Computed values

compound & space group & measured & functional & remark & energy of formation [eV per atom] \\
\hline
cesium iron antimonide (CsFe2Sb2) & No. 63 & - & r2SCAN & - & -0.17 \\
Zn3STe2 & No. 119 & - & PET-MAD-S 1.6+D3(BJ) (machine-learned potential) & - & -0.68 \\
calcium gold fluoride (CaAuF5) & No. 2 & - & r2SCAN & - & -2.47 \\
Cu2MnFeS4 & Pmn21 & - & r2SCAN & - & -0.59 \\
C15 HfZn2 & Fd-3m & - & RPBE & - & -0.24 \\
MoB2 & Pmmn & MoB2 (hexagonal, P6/mmm): formation enthalpy -96.2 kJ/mol, or -0.332 eV/atom (298 K) & r2SCAN & - & -0.35 \\
barium actinium gold silicide (Ba2AcAu3Si3) & No. 156 & - & r²SCAN+rVV10 & - & -0.74 \\
LiCuMnTeO6 & P1 & - & r²SCAN+U & - & -1.51 \\
In3Ta3O6(BO3)2 & P31m & - & r²SCAN+rVV10 & - & -2.46 \\
tungsten tantalum nitride (WTaN2) & No. 156 & - & PBE & doubtful: it includes the strain energy of another functional's geometry & -0.55 \\
AgF3 (silver trifluoride) & No. 20 & - & r2SCAN & - & -1.14 \\
double perovskite Co2SmBaO5 & No. 123 & - & r²SCAN+U & - & -2.36 \\
Mn6P2Se3 & R-3m & - & r²SCAN+rVV10 & - & -0.74 \\
La2MgTiO6 (lanthanum magnesium titanate) & No. 87 & - & HSE06 & - & -3.38 \\
lithium nickel silicide (Li3Ni2Si3) & No. 224 & - & PBE & - & -0.36 \\
barium zinc vanadium oxide (BaZn2V2O8) & No. 147 & - & r2SCAN & - & -2.49 \\